{"compound": "B1 indium(III) phosphide", "system": "-1.5% biaxial strain in the (001) plane, other dimensions held", "method": "r2SCAN-L", "calculated E_g [eV]": 0.0, "lab value": "unstrained InP (zinc blende, F-43m): band gap = 1.34 eV (300 K)"}
{"compound": "In4P3Sb", "space_group": "No. 160", "method": "rev-vdW-DF2", "calculated E_g [eV]": 0.0}
{"compound": "Ti4N5", "space_group": "No. 87", "method": "optB88-vdW", "calculated E_g [eV]": 0.0}
{"compound": "Ba3Ni2Zn", "space_group": "No. 62", "method": "r2SCAN", "calculated E_g [eV]": 0.0}
{"compound": "BiFexAl1−xO3 (x = 0.375)", "space_group": "No. 161", "system": "chemically disordered alloy", "method": "HSE06", "calculated E_g [eV]": 3.5}
{"compound": "chalcopyrite ZnSnP2", "space_group": "I-42d", "method": "HSEsol", "calculated E_g [eV]": 1.7, "lab value": "band gap = 1.66 eV (chalcopyrite, at Γ)"}
{"compound": "Pb2Hg2S3Te", "space_group": "No. 160", "method": "HSE06", "calculated E_g [eV]": 0.9}
{"compound": "HfPt2Se3Te3", "space_group": "Cm", "system": "sheet, 2 layers", "method": "EV93", "calculated E_g [eV]": 0.2}
{"compound": "zinc tungstate", "space_group": "No. 13", "method": "HSE06+D3", "calculated E_g [eV]": 4.5}
{"compound": "Ge5S3Se2", "space_group": "No. 12", "method": "HSE06", "calculated E_g [eV]": 0.2}
{"compound": "Ti2InGa(110) surface", "space_group": "No. 123", "system": "4.1 Å film", "method": "HSE06", "calculated E_g [eV]": 0.0}
{"compound": "anatase titania", "system": "+1.12% shear strain between [001] and [100]", "method": "GLLB-SC", "calculated E_g [eV]": 4.4, "lab value": "unstrained TiO2 (anatase, I41/amd): band gap = 3.2 eV"}
{"compound": "TiTa3", "space_group": "No. 63", "method": "HSE06", "calculated E_g [eV]": 0.0}
{"compound": "Pd3Sb", "space_group": "No. 221", "system": "on the lattice of Ni3Sb", "method": "r2SCAN", "calculated E_g [eV]": 0.0}
{"compound": "gallium antimonide", "system": "+1.5% shear strain between [110] and [001]", "method": "PBE0", "calculated E_g [eV]": 1.3, "lab value": "unstrained GaSb (cubic, F-43m): band gap = 0.7 eV (300 K)"}
{"compound": "Se2S", "space_group": "P21", "system": "at 4 GPa", "method": "MN15-L", "calculated E_g [eV]": 1.8}
{"compound": "Zr3Ti2N5(001) surface", "space_group": "No. 139", "system": "11.1 Å film", "method": "HSE03", "calculated E_g [eV]": 0.0}
{"compound": "cubic Heusler Mn3Ga", "system": "+2% biaxial strain in the (111) plane", "method": "r2SCAN-L", "calculated E_g [eV]": 0.0, "lab value": "unstrained Mn3Ga (tetragonal DO22, I4/mmm): band gap = 0 eV (a metal, no gap)"}
{"compound": "Mn2Rh2Co2AlGa", "space_group": "No. 115", "system": "1 + 1 superlattice", "method": "r2SCAN", "calculated E_g [eV]": 0.0}
{"compound": "ScVO(PO4)", "space_group": "No. 15", "method": "r2SCAN+U", "calculated E_g [eV]": 1.7}
{"compound": "Mg2HfTiN4", "space_group": "No. 10", "system": "+1% uniaxial strain along [001]", "method": "B3PW91", "calculated E_g [eV]": 2.0}
{"compound": "ScCd3AlO6", "space_group": "No. 160", "system": "on the lattice of ScZn3AlO6", "method": "DD-r2SCANH", "calculated E_g [eV]": 3.4}
{"compound": "Nb2Ni9Ag", "space_group": "No. 123", "method": "r2SCAN", "calculated E_g [eV]": 0.0}
{"compound": "Bi6AsO12", "space_group": "No. 148", "method": "r2SCAN", "calculated E_g [eV]": 0.0}
{"compound": "lithium indium phosphate", "space_group": "No. 148", "method": "HSE06", "calculated E_g [eV]": 5.9}
{"compound": "HfCu2Ag", "space_group": "No. 225", "method": "r2SCAN", "calculated E_g [eV]": 0.0}
{"compound": "Ca3ZnIn", "space_group": "No. 63", "method": "r2SCAN", "calculated E_g [eV]": 0.0}
{"compound": "Pr7BBr12", "space_group": "No. 148", "method": "HSE06", "remark": "4f levels left out", "calculated E_g [eV]": 0.0}
{"compound": "Y3MnAlS7", "space_group": "No. 173", "method": "HSE06", "calculated E_g [eV]": 2.8}
{"compound": "CuAmS2", "space_group": "P21/c", "method": "HSE06", "calculated E_g [eV]": 0.7}
{"compound": "Gd2S3-type yttria", "method": "HSE06", "calculated E_g [eV]": 4.3, "lab value": "Y2O3 (cubic, Ia-3): band gap = 5.6 eV"}
{"compound": "C2Br6Zn", "space_group": "No. 14", "system": "at 2 GPa", "method": "HSE12", "calculated E_g [eV]": 3.8}